{"formula": "As4 La2 Y1 Zr1", "sg": "P2/m", "xc": "r2SCAN+rVV10", "elastic constant C11 [GPa]": 155, "elastic constant C12 [GPa]": 43.6, "elastic constant C13 [GPa]": 62.0, "elastic constant C22 [GPa]": 153, "elastic constant C23 [GPa]": 62.1, "elastic constant C33 [GPa]": 145}
{"formula": "Cu4 Mn1 S5", "sg": "I-4", "xc": "r²SCAN", "elastic constant C16 [GPa]": 7.7}
{"formula": "Ag1 Al1 Au1", "sg": "Cmcm", "xc": "r²SCAN", "elastic constant C44 [GPa]": 41.9, "elastic constant C55 [GPa]": 34.6, "elastic constant C66 [GPa]": 52.1}
{"formula": "Al6 Au1 La1", "sg": "P4/mmm", "xc": "r²SCAN", "elastic constant C11 [GPa]": 133, "elastic constant C12 [GPa]": 45.2, "elastic constant C13 [GPa]": 69.1, "elastic constant C33 [GPa]": 144, "elastic constant C44 [GPa]": 56.4, "elastic constant C66 [GPa]": 42.2}
{"formula": "F6 Mg1 Pd1", "sg": "R-3", "xc": "r²SCAN", "elastic constant C11 [GPa]": 70.0, "elastic constant C12 [GPa]": 0.5, "elastic constant C13 [GPa]": 35.5, "elastic constant C33 [GPa]": 98.9, "elastic constant C44 [GPa]": 53.3, "elastic constant C14 [GPa]": -23.0}
{"formula": "Y3Mg4Ag", "sg": "P4/mmm", "xc": "r²SCAN", "elastic constant C11 [GPa]": 66.1, "elastic constant C12 [GPa]": 33.8, "elastic constant C13 [GPa]": 41.1, "elastic constant C33 [GPa]": 58.8, "elastic constant C44 [GPa]": 34.0, "elastic constant C66 [GPa]": 42.2}
{"formula": "Al4 Cu2 La1 Si1", "sg": "P4/nmm", "xc": "r²SCAN", "elastic constant C11 [GPa]": 177, "elastic constant C12 [GPa]": 50.6, "elastic constant C13 [GPa]": 61.4, "elastic constant C33 [GPa]": 200, "elastic constant C44 [GPa]": 80.9, "elastic constant C66 [GPa]": 77.2}
{"formula": "Sc3AsS2", "sg": "P-3m1", "xc": "r²SCAN", "elastic constant C11 [GPa]": 175, "elastic constant C12 [GPa]": 53.5, "elastic constant C13 [GPa]": 69.2, "elastic constant C33 [GPa]": 160, "elastic constant C44 [GPa]": 80.1, "elastic constant C14 [GPa]": 25.1}
{"formula": "In1 Sb1 Te3", "sg": "P21/m", "xc": "r2SCAN+rVV10", "elastic constant C46 [GPa]": 1.3}
{"formula": "Rb2(NH3)2C2", "sg": "C2/m", "xc": "r²SCAN", "elastic constant C46 [GPa]": -1.4}
{"formula": "Al1 Rh4 Sc5", "sg": "P4/mmm", "xc": "r²SCAN", "elastic constant C11 [GPa]": 205, "elastic constant C12 [GPa]": 98.1, "elastic constant C13 [GPa]": 95.7, "elastic constant C33 [GPa]": 173, "elastic constant C44 [GPa]": 61.4, "elastic constant C66 [GPa]": 65.3}
{"formula": "Ni3Cu2Al2", "sg": "C2/m", "xc": "r²SCAN", "elastic constant C11 [GPa]": 275, "elastic constant C12 [GPa]": 159, "elastic constant C13 [GPa]": 100, "elastic constant C22 [GPa]": 220, "elastic constant C23 [GPa]": 134, "elastic constant C33 [GPa]": 266}
{"formula": "P2 Sc5", "sg": "P-1", "xc": "r²SCAN", "elastic constant C44 [GPa]": 68.9, "elastic constant C55 [GPa]": 24.4, "elastic constant C66 [GPa]": 57.3, "elastic constant C14 [GPa]": -2.1, "elastic constant C15 [GPa]": 8.4, "elastic constant C16 [GPa]": -6.5}
{"formula": "calcium hafnate (CaHfO3)", "sg": "Imma", "xc": "r²SCAN", "elastic constant C44 [GPa]": 85.0, "elastic constant C55 [GPa]": 102, "elastic constant C66 [GPa]": 90.0}
{"formula": "C18H16N2", "sg": "P-1", "xc": "r2SCAN+rVV10", "elastic constant C45 [GPa]": 0.4, "elastic constant C46 [GPa]": -3.4, "elastic constant C56 [GPa]": 3.6}
{"formula": "C12H8FeN4S2", "sg": "C2/c", "xc": "r2SCAN+rVV10", "elastic constant C11 [GPa]": 22.4, "elastic constant C12 [GPa]": 5.1, "elastic constant C13 [GPa]": 21.0, "elastic constant C22 [GPa]": 217, "elastic constant C23 [GPa]": 7.5, "elastic constant C33 [GPa]": 51.3}
{"formula": "Al1 Ba2 O5 Y1", "sg": "P21/c", "xc": "r²SCAN", "elastic constant C11 [GPa]": 144, "elastic constant C12 [GPa]": 44.0, "elastic constant C13 [GPa]": 50.7, "elastic constant C22 [GPa]": 196, "elastic constant C23 [GPa]": 61.5, "elastic constant C33 [GPa]": 168}
{"formula": "P5 Sc6", "sg": "C2/m", "xc": "r²SCAN", "elastic constant C46 [GPa]": 15.4}
{"formula": "tarbuttite (zinc hydroxyphosphate)", "xc": "r²SCAN", "elastic constant C11 [GPa]": 132, "elastic constant C12 [GPa]": 62.1, "elastic constant C13 [GPa]": 61.1, "elastic constant C22 [GPa]": 155, "elastic constant C23 [GPa]": 59.0, "elastic constant C33 [GPa]": 120}
{"formula": "CsMnP4O12", "sg": "P21", "xc": "r2SCAN+U", "elastic constant C44 [GPa]": 25.3, "elastic constant C55 [GPa]": 30.1, "elastic constant C66 [GPa]": 24.4, "elastic constant C15 [GPa]": 7.0, "elastic constant C25 [GPa]": 1.0, "elastic constant C35 [GPa]": 10.1}
{"formula": "silicon monotelluride (SiTe)", "sg": "Cmc21", "xc": "r2SCAN+rVV10", "elastic constant C44 [GPa]": 9.9, "elastic constant C55 [GPa]": 9.3, "elastic constant C66 [GPa]": 25.4}
{"formula": "Cr2FeC2", "sg": "Cmcm", "xc": "r²SCAN", "elastic constant C11 [GPa]": 533, "elastic constant C12 [GPa]": 109, "elastic constant C13 [GPa]": 125, "elastic constant C22 [GPa]": 412, "elastic constant C23 [GPa]": 87.1, "elastic constant C33 [GPa]": 276}
{"formula": "Al11 Hf4 Si1", "sg": "Pmmm", "xc": "r²SCAN", "elastic constant C11 [GPa]": 217, "elastic constant C12 [GPa]": 76.7, "elastic constant C13 [GPa]": 60.8, "elastic constant C22 [GPa]": 211, "elastic constant C23 [GPa]": 58.1, "elastic constant C33 [GPa]": 221}
{"formula": "C1 Fe2 Mn1 Sn1", "sg": "C2/m", "xc": "r²SCAN", "elastic constant C46 [GPa]": 9.6}
{"formula": "Eu3Ga2P4", "sg": "C2/c", "xc": "r²SCAN", "elastic constant C44 [GPa]": 26.2, "elastic constant C55 [GPa]": 32.0, "elastic constant C66 [GPa]": 37.0, "elastic constant C15 [GPa]": 2.9, "elastic constant C25 [GPa]": -2.1, "elastic constant C35 [GPa]": -13.1}
{"formula": "Ba2 Cr1 O6 Y1", "sg": "Fm-3m", "xc": "r2SCAN+U", "elastic constant C11 [GPa]": 175, "elastic constant C12 [GPa]": 137, "elastic constant C44 [GPa]": 73.8}
{"formula": "N2 Sb3 Sr9", "sg": "P-3m1", "xc": "r2SCAN+rVV10", "elastic constant C11 [GPa]": 81.2, "elastic constant C12 [GPa]": 21.3, "elastic constant C13 [GPa]": 17.9, "elastic constant C33 [GPa]": 83.3, "elastic constant C44 [GPa]": 25.6, "elastic constant C14 [GPa]": -4.9}
{"formula": "Ca1 O2 Zn1", "sg": "P3121", "xc": "r²SCAN", "remark": "elastically unstable", "elastic constant C11 [GPa]": 143, "elastic constant C12 [GPa]": 141, "elastic constant C13 [GPa]": 76.9, "elastic constant C33 [GPa]": 149, "elastic constant C44 [GPa]": 28.6, "elastic constant C14 [GPa]": 14.4}
{"formula": "B2 ScCu", "sg": "Pm-3m", "xc": "r²SCAN", "elastic constant C11 [GPa]": 144, "elastic constant C12 [GPa]": 72.3, "elastic constant C44 [GPa]": 51.7}
{"formula": "Ba2 Bi1 Ga11 O20", "sg": "Cm", "xc": "r²SCAN", "elastic constant C11 [GPa]": 144, "elastic constant C12 [GPa]": 60.3, "elastic constant C13 [GPa]": 60.5, "elastic constant C22 [GPa]": 178, "elastic constant C23 [GPa]": 76.5, "elastic constant C33 [GPa]": 185}
{"formula": "Fe2 Sn4 Y3", "sg": "P-1", "xc": "r²SCAN", "elastic constant C45 [GPa]": -0.4, "elastic constant C46 [GPa]": 3.5, "elastic constant C56 [GPa]": 8.5}
{"formula": "Cu1 K1 Np1 S3", "sg": "Cmcm", "xc": "r²SCAN", "elastic constant C44 [GPa]": 5.5, "elastic constant C55 [GPa]": 34.2, "elastic constant C66 [GPa]": 19.3}